{"compound": "Ba21Tl2F48", "space_group": "Cmmm", "system": "interstitial Ag atom (Ag_i)", "method": "r2SCAN", "binding energy (BE) of one additional Ag atom [eV]": 0.28, "volume change on inserting one Ag atom [Å3]": -1.1, "net cell magnetic moment change ΔM for one added Ag atom [μB]": 1}